Q: What does r²SCAN give for Sn-119 Mossbauer data on Pd3Pt2Sn2 (C2/m)?
A: The Sn Mössbauer shift δ (w.r.t. CaSnO3 or SnO2) is 1.40 mm/s, the Mössbauer quadrupole splitting of tin is -0.63 mm/s, the electric field gradient (EFG) Vzz at tin nuclei is 7.58 ×10²¹ V/m² and the η of the EFG at Sn is 0.09.

Task: estimate the r²SCAN+rVV10 result for Sn-119 Mossbauer data on Br8Fe2Sn (C2/m).
Answer: Sn Mössbauer shift δ (w.r.t. CaSnO3 or SnO2) 3.98 mm/s, Mössbauer quadrupole splitting of tin 0.20 mm/s, electric field gradient (EFG) Vzz at tin nuclei -2.24 ×10²¹ V/m² and η of the EFG at Sn 0.77

Task: estimate the r²SCAN result for the 119Sn Mössbauer spectrum of Ca2AuSn (P4/mmm).
Answer: Sn Mössbauer shift δ (w.r.t. CaSnO3 or SnO2) 2.13 mm/s, Mössbauer quadrupole splitting of tin -1.35 mm/s, electric field gradient (EFG) Vzz at tin nuclei 16.3 ×10²¹ V/m² and η of the EFG at Sn 0.00

Task: estimate the r²SCAN+rVV10 result for Sn-119 Mossbauer data on Br6PbSn2 (R-3m).
Answer: Sn Mössbauer shift δ (w.r.t. CaSnO3 or SnO2) 4.27 mm/s, Mössbauer quadrupole splitting of tin -0.18 mm/s, electric field gradient (EFG) Vzz at tin nuclei 2.22 ×10²¹ V/m² and η of the EFG at Sn 0.00

Q: What does r²SCAN give for Sn-119 Mossbauer data on La8NiSn2 (C2/m)?
A: The Sn Mössbauer shift δ (w.r.t. CaSnO3 or SnO2) is 1.81 mm/s, the Mössbauer quadrupole splitting of tin is 0.47 mm/s, the electric field gradient (EFG) Vzz at tin nuclei is -5.29 ×10²¹ V/m² and the η of the EFG at Sn is 0.62.

Q: What does r²SCAN give for Sn-119 Mossbauer data on CoMgSn (Pnma)?
A: The Sn Mössbauer shift δ (w.r.t. CaSnO3 or SnO2) is 1.72 mm/s, the Mössbauer quadrupole splitting of tin is -1.76 mm/s, the electric field gradient (EFG) Vzz at tin nuclei is 20.1 ×10²¹ V/m² and the η of the EFG at Sn is 0.59.

Task: estimate the r²SCAN result for the 119Sn Mössbauer spectrum of CaZn2Sn2 (C2/m).
Answer: Sn Mössbauer shift δ (w.r.t. CaSnO3 or SnO2) 1.90 mm/s, Mössbauer quadrupole splitting of tin -0.96 mm/s, electric field gradient (EFG) Vzz at tin nuclei 10.8 ×10²¹ V/m² and η of the EFG at Sn 0.68

Task: estimate the r²SCAN+rVV10 result for Sn-119 Mossbauer data on Cs2O2Sn (P2_12_12_1).
Answer: Sn Mössbauer shift δ (w.r.t. CaSnO3 or SnO2) 1.89 mm/s, Mössbauer quadrupole splitting of tin 2.03 mm/s, electric field gradient (EFG) Vzz at tin nuclei -24.1 ×10²¹ V/m² and η of the EFG at Sn 0.35